Computed values

IrPtAu2 (space group P-6m2) / MACE-MPA-0 (machine-learned potential) / unit cell volume: 65.63 Å³ / number of atoms in the cell: 4